Computed values

| compound | symmetry | theory | remark | theoretical direct gap Eg^dir [eV] | theoretical band-gap energy (incl. SOC) [eV] |
|---|---|---|---|---|---|
| TbTeI | Pmmn | hybrid DFT (HSE06) | 4f levels left out | 1.98 | 1.67 |